First-principles data

| Crystal | Space group | Method | Result | measured |
|---|---|---|---|---|
| K4LaNp3S8 | #166 | r2SCAN+rVV10 | E_above_hull 0.0 meV per atom; E_coh 4.96 eV per atom; ρ 4.78 g/cm^3; spin-orbit-corrected formation energy per atom -1.973 eV per atom | - |
| FePt3 | P4/mmm | DFT-PBEsol | electronic density of states near the Fermi level (within about 0.4 eV) 0.949 states/eV per atom; largest local spin magnetic moment μ_spin 3.225 μ_B; magneto-crystalline anisotropy energy per atom (positive values indicate an easy axis) 0.099 meV per atom; MCA energy density (+ easy axis, − easy plane) 1.110 MJ/m³; orbital magnetic moment μL of the most magnetic species 0.039 μ_B | FePt3 (Cu3Au type, Pm-3m): ordered moment 3.3 μB (for Fe, 0 K, saturation moment); FePt3 (chemically disordered, Fm-3m): magnetic anisotropy constant 0.006 MJ/m³ (film, uniaxial Ku, disordered by ion irradiation) |
| quadruple perovskite AgCu3O12V4 | - | DFT-r2SCAN | free-carrier plasma energy without interband screening 2.16 eV; opaque-surface solar absorptance α_sol 66 %; visible light transmittance of a 10 nm film 50 %; ⟨ε2^inter⟩ (800–2500 nm) 11 | - |
| Ag3GeS4 | #121 | DFT-r2SCAN | distance between the nearest germanium and sulfur atoms 2.23 angstrom; distance between the nearest silver and sulfur atoms 2.51 angstrom | - |